DFT results

At the DFT (PBEsol) level, N1 O1 Ti6 (space group R3̄, No. 148) shows a unit cell volume (hexagonal axes) of 320.4 Å³ and a number of formula units Z of 3.